Calculated properties

Formula & Space group & Case & Theory & Remark & Result \\
\hline
LaIr & P6₃/mmc, hexagonal & - & r2SCAN meta-GGA & - & electric field gradient (EFG) Vzz at lanthanum nuclei 8.90 ×10²¹ V/m²; (Vxx − Vyy)/Vzz at the La site 0.00; size of the La NMR quadrupolar coupling CQ 44.3 MHz; highest NQR transition frequency for La 9.50 MHz \\
TmMnO3 & Pnma & - & HSE06 hybrid DFT & - & optical permittivity ε_opt 4.89; RI 2.21; birefringence 0.085; sub-gap reflectivity R 0.142; αe 7.42 Å³ per formula unit \\
ordered InSe₀.₅S₀.₅ & P4/mmm, tetragonal & (1,1) superlattice & MACE-MPA-0 (machine-learned potential) & - & average volume per atom 24.6 Å3/atom \\
ordered GeSe₁.₅S₀.₅ & Cm, monoclinic & - & r2SCAN+rVV10 & - & Ge 4s orbital occupancy per atom 1.3; centre of gravity of the occupied Ge 4s states with respect to the top of the valence band -9.32 eV; Ge 4p orbital occupancy per atom 2.2; Se 4p orbital occupancy per atom 4.4; centre of gravity of the occupied Se 4p states with respect to the top of the valence band -2.05 eV; S 3p orbital occupancy per atom 4.5 \\
HfTiNi2Cu2Ga2 & P-4m2 & - & r2SCAN meta-GGA & - & interband part of Im ε(ω) at a photon energy of 3 eV 16; interband part of Im ε(ω) at a photon energy of 5 eV 12 \\
ZnIn₂TiO₆ & Pmmn, orthorhombic & - & HSE06 hybrid DFT & - & calculated smallest direct band-gap energy Eg,dir 4.05 eV \\
TiTaO₄ & P2₁/c, monoclinic & - & r2SCAN+U shifted to the HSE06 gap & - & calculated absorption onset energy minus bandgap 0.49 eV; direct optical absorption onset E_onset at 10 μm⁻¹ 2.88 eV; linear absorption coefficient (direct transitions, 589 nm) 0.58 per μm; theoretical maximum power conversion efficiency of a 0.5 μm thick solar cell from direct absorption 14.4 % \\
Ho₂Si₄CN₆ & P2₁/c, monoclinic & substitutional magnesium on the holmium site (Mg_Ho), Wyckoff 4e, x = 0.17, y = 0.07, z = 0.91 & r2SCAN with HSE06 band edges & further charges may be stable & number of unpaired spins in the 0 charge state (4f electrons not counted) 1; number of unpaired spins in the -1 charge state (4f electrons not counted) 0.00 \\
SrTa₂O₃(PO₄)₂ & R-3m, rhombohedral & holes & r2SCAN + SOC & - & S (600 K, doping 1e+18 cm⁻³) 791 uV/K; S (600 K, doping 1e+19 cm⁻³) 593 uV/K; S (600 K, doping 1e+20 cm⁻³) 394 uV/K; S (600 K, doping 1e+21 cm⁻³) 193 uV/K \\
FeCo₂Ge₄ & C2/m, monoclinic & biaxially strained by +0.8% in the (001) plane & GGA-PBEsol & - & electronic DOS in a window of about ±0.2 eV centered on the Fermi energy 0.561 states/eV per atom; near-EF spin polarization -25.39 %; largest single-site spin moment (m_max) 0.353 Bohr magnetons; strain energy 1.336 meV atom⁻¹; average in-plane stress (tensile positive) 1.821 GPa \\
CuAgAu₆ & P4/mmm, tetragonal & - & r2SCAN meta-GGA & - & interband part of Im ε(ω) at a photon energy of 3 eV 7.9; interband part of Im ε(ω) at a photon energy of 5 eV 4.4 \\
kappa-Al₂O₃ & - & substitutional sulfur on the oxygen site (S_O), lattice site 4a (0.02 0.82 0.13), growth environment most favourable for its incorporation & r2SCAN with HSE06 band edges & further charges may be stable & E_form at the VBM (q = +4) -2.49 eV; E_form at the VBM (q = +3) -1.04 eV; E_form at the VBM (q = +2) -0.50 eV; E_form at the VBM (q = +1) 0.87 eV; E_form at the VBM (q = 0) 2.72 eV \\
BaTeS₂ & Imm2, orthorhombic & - & r2SCAN+rVV10 & - & me* (DOS) 2.3 mₑ; effective conduction band density of states (300 K) 8.6e+19 cm⁻³; energy offset of the second conduction band from the first 0.56 eV; hole effective mass mh* 0.62 mₑ; hole DOS effective mass 0.68 mₑ; NV (300 K) 1.4e+19 cm⁻³ \\
CaAg₂Au₄Ga & R-3m, rhombohedral & - & r2SCAN meta-GGA & - & electronic density of states at the Fermi level N(EF) 0.25 per eV per atom \\
Ni₂Mn₃Fe(PO₄)₆ & P1, triclinic & - & r2SCAN+U & - & energy above the convex hull 31 meV atom⁻¹; mass density 3.61 g/cm³ \\
monoclinic AlGa₃N₄ (010) [wurtzite (11-20)] deposited on orthorhombic RbO (011) & - & - & r2SCAN+rVV10 & - & W_sep 0.60 J m⁻²; shortest nearest-neighbor distance across the interface 1.93 Å; interfacial dipole shift 2.49 eV \\
ordered Rb₀.₈K₀.₂H & R-3m, rhombohedral & - & BEEF-vdW & doubtful & hole effective mass (harmonic mean over directions) 1.147 mₑ \\
chalcopyrite AgTlSe₂ & - & biaxially strained by -2.25% in the (100) plane & GGA-PBEsol & - & lowest optical-branch frequency at the BZ center (negative for an imaginary mode) 22.67 cm^-1 \\
Sr₂NH & R-3m, rhombohedral & - & r2SCAN meta-GGA & - & ω_max 845 cm^-1; highest long-wavelength LO phonon frequency ωLO 843 cm^-1; mean vibrational frequency 300 cm^-1; Debye temperature θD from the average phonon frequency 576 K; maximum phonon gap width Δω_max 51 cm^-1; zero-point energy correction 55.8 meV atom⁻¹ \\
amorphous Si73Al27 oxynitride with 43% N & - & - & r2SCAN with HSE06's shift & a learned potential made the glass & calculated Tauc-plot optical bandgap 5.447 eV; refractive index n at λ = 633 nm 1.774 \\
Ti₃Mn₃SiAs₂ & P-62m, hexagonal & - & r2SCAN meta-GGA & - & saturation magnetisation μ_0M_s 0.68 T; spin polarization at EF -17 % \\
amorphous Co₆₈Nb₁₈Fe₁₄ & - & - & r2SCAN meta-GGA & a learned potential made the glass; some cells are partly ordered & ρ 8.73 g/cm³ \\
ordered CuAlSe₀.₅S₁.₅ & C2, monoclinic & holes & r2SCAN + SOC & - & peak thermoelectric power factor per relaxation time at 300 K for a thermopower magnitude of 100 μV/K or more 8.7 ×10¹⁰ W/(m K² s) \\
ordered MgTe₀.₅S₀.₂₅Se₀.₂₅ & Pmm2, orthorhombic & - & LAK & - & enthalpy of formation -1.22 eV per atom \\